With DFT-r2SCAN, we obtain for ScHfB4 in P6/mmm, no. 191 a shear modulus of 232 GPa, a Young's modulus of 516 GPa, a Poisson ratio of 0.12, a density of 7.41 g/cm³, a hydrostatic bulk modulus of 222 GPa and a universal anisotropy index of 0.10.
With r²SCAN+rVV10, we obtain for BeAl2As2Te in P3m1, no. 156 a shear modulus of 43 GPa and a Young's modulus of 108 GPa.
Calculations on ThCr2Si2 in I4/mmm, no. 139 with DFT-r2SCAN yield a shear modulus of 78 GPa and a Young's modulus of 191 GPa.
With r²SCAN+rVV10, we obtain for Al2BiP in I-42d a shear modulus of 37 GPa and a Young's modulus of 94 GPa.
Calculations on Ge2V2O7 in C2/c with r²SCAN+U yield a shear modulus of 44 GPa and a Young's modulus of 116 GPa.
Calculations on CoInF6 in P-1, no. 2 with r²SCAN+U yield a shear modulus of 28.5 GPa, a Young's modulus of 64.6 GPa, a Poisson ratio of 0.13, a density of 4.57 g/cm³, a hydrostatic bulk modulus of 24.4 GPa and a universal anisotropy index of 4.3.
With r²SCAN+U, we obtain for V2Si2O7 in P-1 a shear modulus of 80.2 GPa, a Young's modulus of 209 GPa, a Poisson ratio of 0.30, a density of 3.77 g/cm³, a hydrostatic bulk modulus of 171 GPa and a universal anisotropy index of 0.60.
In the lab, NaVO3 (C2/c) shows a density of 2.91 g/cm³ (α, monoclinic, single crystal, calculated from measured cell, X-ray density). Calculations on α-NaVO3 in C2/c with DFT-r2SCAN yield a shear modulus of 20.6 GPa, a Young's modulus of 52.0 GPa, a Poisson ratio of 0.26, a density of 2.92 g/cm³, a hydrostatic bulk modulus of 33.3 GPa and a universal anisotropy index of 1.5.
With DFT-r2SCAN, we obtain for Cu2C2N3H2Br2 in C2/c a shear modulus of 8.0 GPa, a Young's modulus of 22.0 GPa, a Poisson ratio of 0.37, a density of 3.69 g/cm³, a hydrostatic bulk modulus of 26.4 GPa and a universal anisotropy index of 2.8.
With DFT-r2SCAN, we obtain for Mn3Al5 in I4/mmm, no. 139 a shear modulus of 83 GPa and a Young's modulus of 195 GPa.
Calculations on Sc3PdPt2Ga3 in P-62m with DFT-r2SCAN yield a shear modulus of 46.6 GPa, a Young's modulus of 125 GPa, a Poisson ratio of 0.34, a density of 9.04 g/cm³, a hydrostatic bulk modulus of 125 GPa and a universal anisotropy index of 1.3.
Calculations on Sn(NH3)2F4 in P2_1/c, no. 14 with r²SCAN+rVV10 yield a shear modulus of 12.1 GPa, a Young's modulus of 31.6 GPa, a Poisson ratio of 0.31, a density of 3.24 g/cm³, a hydrostatic bulk modulus of 22.1 GPa and a universal anisotropy index of 3.0.
With DFT-r2SCAN, we obtain for TaCo2Ir in P4/mmm, no. 123 a shear modulus of 131 GPa, a Young's modulus of 337 GPa, a Poisson ratio of 0.29, a density of 15.7 g/cm³, a hydrostatic bulk modulus of 258 GPa and a universal anisotropy index of 1.2.
Calculations on Y4Ga5Si2 in P2/m, no. 10 with DFT-r2SCAN yield a shear modulus of 43.4 GPa, a Young's modulus of 110 GPa, a Poisson ratio of 0.27, a density of 5.46 g/cm³, a hydrostatic bulk modulus of 79.9 GPa and a universal anisotropy index of 1.2.
With DFT-r2SCAN, we obtain for VRh6Zn in P4/mmm, no. 123 a shear modulus of 115 GPa, a Young's modulus of 300 GPa, a Poisson ratio of 0.30, a density of 11.2 g/cm³, a hydrostatic bulk modulus of 249 GPa and a universal anisotropy index of 0.60.
Calculations on Nb3Fe in Pm-3n, no. 223 with DFT-r2SCAN yield a shear modulus of 74.6 GPa, a Young's modulus of 196 GPa, a Poisson ratio of 0.31, a density of 8.37 g/cm³, a hydrostatic bulk modulus of 172 GPa and a universal anisotropy index of 0.78.
With DFT-r2SCAN, we obtain for Cr2Ni6Rh in Fmmm, no. 69 a shear modulus of 101 GPa, a Young's modulus of 256 GPa, a Poisson ratio of 0.27, a density of 9.04 g/cm³, a hydrostatic bulk modulus of 186 GPa and a universal anisotropy index of 0.99.
Calculations on Mg3Sc4S8 in C2/m, no. 12 with DFT-r2SCAN yield a shear modulus of 54.7 GPa, a Young's modulus of 134 GPa, a Poisson ratio of 0.22, a density of 3.00 g/cm³, a hydrostatic bulk modulus of 80.4 GPa and a universal anisotropy index of 0.15.
Calculations on Sc2HfS4 in Cmmm, no. 65 with DFT-r2SCAN yield a shear modulus of 55.0 GPa, a Young's modulus of 134 GPa, a Poisson ratio of 0.22, a density of 4.77 g/cm³, a hydrostatic bulk modulus of 79.0 GPa and a universal anisotropy index of 0.42.
With DFT-r2SCAN, we obtain for ordered YMg0.5Zn3.5 in P-4m2, no. 115 a shear modulus of 19.8 GPa, a Young's modulus of 54.7 GPa, a Poisson ratio of 0.38, a density of 5.95 g/cm³, a hydrostatic bulk modulus of 76.0 GPa and a universal anisotropy index of 20.
With DFT-r2SCAN, we obtain for HfTiReAu in P4/nmm, no. 129 a shear modulus of 51 GPa and a Young's modulus of 140 GPa.
With r²SCAN+rVV10, we obtain for Dy5Ni2In4 in Pbam, no. 55 a shear modulus of 41 GPa and a Young's modulus of 105 GPa.
Calculations on Sc4Co2Ag in R-3m, no. 166 with DFT-r2SCAN yield a shear modulus of 32.4 GPa, a Young's modulus of 85.2 GPa, a Poisson ratio of 0.31, a density of 5.23 g/cm³, a hydrostatic bulk modulus of 76.6 GPa and a universal anisotropy index of 1.1.
With DFT-r2SCAN, we obtain for Y2IrAl in P2_1/m, no. 11 a shear modulus of 28.1 GPa, a Young's modulus of 75.4 GPa, a Poisson ratio of 0.34, a density of 7.02 g/cm³, a hydrostatic bulk modulus of 76.9 GPa and a universal anisotropy index of 0.79.